HSE06 predicts that TlCrIrO6 (P312) has a calculated gap of one spin of 2.97 eV. HSE06 predicts that LaMnO3 (P4/mbm) has a calculated gap of one spin of 4.86 eV.